Computed values

formula	symmetry	system	method	remark	result
Ca4Ga8Sn3Ge	I4/mmm	-	r²SCAN	-	volume 21.9 Å³/atom
LaSc(PO4)2	P-3m1	(0001) surface, ending in half a plane of LaO2 over P, from the bulk band edges	r²SCAN	-	surface EA 0.90 eV
RuIrGaAl	F-43m	-	r²SCAN	-	ε2 at 3 eV excluding the intraband (Drude) term 12; ε2 at 5 eV excluding the intraband (Drude) term 6.8
Hf7Zr3	Immm	-	r²SCAN	-	ρλ product along the least favorable axis 15.7 ×10⁻¹⁶ Ω m²
InSnMoO6	P42nm	-	r2SCAN+U	-	K/μ 2.26; longitudinal wave speed cL 7.20 km s⁻¹; transverse wave speed cT 3.80 km s⁻¹; Debye sound velocity vD 4.25 km s⁻¹; Debye temperature (ΘD) 552 K; amorphous limit of the lattice thermal conductivity 1.6 W m-1 K-1
Sr2HoCu2GaO7	Ima2	-	r²SCAN	-	K/μ 1.92; longitudinal wave speed cL 5.71 km s⁻¹; transverse wave speed cT 3.16 km s⁻¹; Debye sound velocity vD 3.52 km s⁻¹; Debye temperature (ΘD) 448 K; amorphous limit of the lattice thermal conductivity 1.2 W m-1 K-1
CaYPt10	Pmmm	-	r²SCAN	-	σ_abs/V for a small spherical nanoparticle in water at λ = 400–700 nm 16 μm²/μm³; σ_abs/V for a small spherical nanoparticle in water at λ = 700–1350 nm 3.8 μm²/μm³
SrHfNi10	Pmmm	-	r2SCAN with spin–orbit coupling	-	E_MCA 0.037 meV per magnetic atom; magnetic anisotropy field HK 3.4 T; magnetic hardness parameter κ 2.47; BH_max limit 15 kJ/m³; spin-only magnetisation 0.28 T
CuCdGaS3	Cc	-	r2SCAN+rVV10	-	density 4.64 g/cm^3; E_compound − E_competing phases 22 meV/atom; atomization energy per atom 3.67 eV per atom
Ca3SF3	R-3	-	r²SCAN	-	cv at 298 K 0.753 J/(g K)
SrReO3	C2/m	-	r²SCAN	-	shortest interatomic distance d_min 1.835 angstrom
BaMgZnBi2	P3m1	-	r2SCAN+rVV10	-	Ba 5p orbital occupancy per atom 6.0; occupied Ba 5p band center relative to the Fermi level -13.97 eV; Zn 3d orbital occupancy per atom 10; occupied Zn 3d band center relative to the Fermi level -7.35 eV; Bi 6s orbital occupancy per atom 1.8; occupied Bi 6s band center relative to the Fermi level -10.74 eV
Y3GeTe2	Immm	-	r2SCAN+rVV10	-	ε2 at 0.5 eV excluding the intraband (Drude) term 2.2; ε2 at 0.75 eV excluding the intraband (Drude) term 0.67; ε2 at 1 eV excluding the intraband (Drude) term 0.44; ε2 at 1.25 eV excluding the intraband (Drude) term 2.2; ε2 at 1.5 eV excluding the intraband (Drude) term 4.8; ε2 at 2 eV excluding the intraband (Drude) term 9.0
IrGe2	Fm-3m	-	rev-vdW-DF2	-	magnetic moment 0.00 μB/atom
CaInSiH	P3m1	-	PET-MAD-S 1.6 (machine-learned potential)	-	lowest zone-centre optic mode frequency (negative when imaginary) 126.7 cm⁻¹
fluorite-type AuGa2	-	-	r²SCAN	-	phonon frequency ω of the mode with the highest Raman intensity 135 cm⁻¹
TiCoOsAl	F-43m	-	r2SCAN shifted to the HSE06 gap	-	589 nm absorption coefficient due to k-conserving transitions 60 per μm; limiting efficiency of a 0.5-micrometre-thick solar cell based on the direct absorption spectrum 31.4 %
PbPuTiO6	P-31c	-	r²SCAN	-	magnetic moment at the Pu site 2.05 μB; magnetic moment at the O site -0.07 μB
wurtzite AlN	P63mc	Be on Al's site next to a vacancy of Al	HSE	Be_Al–v_Al can rearrange into a lower defect; v_Al can rearrange into a lower defect	binding energy of the complex for EF = Ev + Eg/2 (positive means attraction) -0.47 eV; binding energy of the complex for neutral defects (positive means attraction) 0.70 eV
YPaSe4	C2/m	-	r2SCAN+rVV10	-	Y a-axis RMS displacement at 298 K 0.143 angstrom; square root of the b-axis mean-square displacement of Y at 298 K 0.091 angstrom; rms vibrational amplitude of yttrium in the c direction at 298 K 0.090 angstrom; Pa a-axis RMS displacement at 298 K 0.119 angstrom; square root of the b-axis mean-square displacement of Pa at 298 K 0.076 angstrom; rms vibrational amplitude of protactinium in the c direction at 298 K 0.086 angstrom
Sc6Ge2PTe3	C2/m	(010) surface, 5.9 Å film	r2SCAN+D3(BJ)-ATM+SOC	-	surface formation energy 1.47 J/m²
Ca4Zn	P-421c	-	r²SCAN	-	Zn 3d orbital occupancy per atom 10; occupied Zn 3d band center relative to the Fermi level -7.20 eV
ZnMnSn2O6	R3	-	r2SCAN+U	-	maximum phonon wavenumber 642 cm⁻¹; highest LO phonon frequency at Γ 627 cm⁻¹; DOS-weighted average phonon frequency ωav 341 cm⁻¹; Debye temperature ΘD based on the mean phonon frequency ⟨ω⟩ 655 K; largest gap in the vibrational density of states (VDOS) 29 cm⁻¹; ZPE 63.5 meV/atom
LiNiSO4F	P-1	neutral O monovacancy (VO) (site 2 of 4), 32-atom cell, chemical potentials of the pure elements	HSE	-	E_form 2.95 eV